Calculated properties

tetragonal VHg2 [No. 139]
functional: MACE-MPA-0 (machine-learned potential)
conventional cell volume (6 atoms): 118.1 Å³

tetragonal CsAuBr3 perovskite
functional: DFT-PBEsol
cell volume V (20 atoms): 660.8 Å³

tetragonal Ti5Fe4Rh [No. 123]
functional: DFT-PBEsol
volume of the conventional unit cell (Z = 1): 128.1 Å³

monoclinic LuScMn2Fe2C4 [No. 5]
functional: MACE-MPA-0 (machine-learned potential)
volume of the conventional unit cell: 216.5 Å³
number of atoms in the cell: 20

rhombohedral TiSiC2 [No. 160]
functional: DFT-r2SCAN
cell volume (hexagonal axes): 140.5 Å³
number of atoms in the cell: 12

hexagonal Ti2CuPdGa2 [No. 187]
functional: DFT-PBEsol
unit cell volume: 86.77 Å³
number of formula units Z: 1

orthorhombic Fe2CoPd [No. 47]
functional: PET-OMat-S (machine-learned potential)
cell volume V: 51.02 Å³
number of atoms in the cell: 4

orthorhombic AuHg2Sn [No. 64]
functional: r2SCAN+rVV10
volume of the unit cell (32 atoms): 759.4 Å³

tetragonal Sn2CuIn [No. 123]
functional: DFT-r2SCAN
unit cell volume: 90.75 Å³
number of atoms in the cell: 4
volume per atom: 22.69 Å³

rhombohedral Y2Ag5Al [No. 166]
functional: PET-OMat-S (machine-learned potential)
unit cell volume (hexagonal axes): 489.8 Å³
number of formula units Z: 3

orthorhombic Ir2Cu2Zn3 [No. 72]
functional: DFT-r2SCAN
unit-cell volume: 375.8 Å³
number of atoms in the cell: 28
volume per atom: 13.42 Å³

tetragonal Ba3ZrTi2O9 [No. 99]
functional: rigid-ion Morse (force field)
remark: doubtful
cell volume: 203.0 Å³
number of formula units Z: 1